First-principles data

crystal; symmetry; method; result
VNiP2; Pnma; DFT (r2SCAN); "optical dielectric constant (real part, 633 nm) 9.0; imaginary part of the dielectric function at 633 nm 18"
Li3VO4·8H2O; P1; r2SCAN+rVV10 and r2SCAN; average energy of the polar longitudinal-optic modes 86 meV